When CsKSb2O4 (C2) is calculated with r²SCAN, the unit cell volume is 362.7 Å³ and the number of formula units Z is 2.

We ran r2SCAN+rVV10 on trigonal ordered Hg0.4Zn0.6O (P-3m1) and found that its unit cell volume is 112.3 Å³ and its number of atoms in the cell is 10.

When tetragonal Cd4BeTe5 (cadmium beryllium telluride) (I-4) is calculated with r2SCAN+rVV10, the unit cell volume (20 atoms) is 633.2 Å³ and the volume per atom is 31.66 Å³.

We ran PET-OMat-S (machine-learned potential) on monoclinic intermetallic V2Au (C2/m) and found that its unit cell volume (Z = 4) is 178.7 Å³.

We ran r2SCAN+rVV10 on SiO2 (P2/c) and found that its unit cell volume is 693.1 Å³, its number of atoms in the cell is 48 and its volume per atom is 14.44 Å³.

We ran r2SCAN+rVV10 on YTc3Si2 (Cmcm) and found that its unit cell volume (24 atoms) is 395.5 Å³ and its volume per atom is 16.48 Å³.

When tetragonal intermetallic RuCu8 (I4/mmm) is calculated with HSE, the unit cell volume (18 atoms) is 219.2 Å³.

When L10 TaIr is calculated with PET-OMat-S (machine-learned potential), the unit cell volume is 32.27 Å³ and the number of formula units Z is 1.